r2SCAN+U run on Ca2TiTaO6 (C2/m, #12) (remark: without LO-TO splitting) finished: ω_max(Γ) = 812 1/cm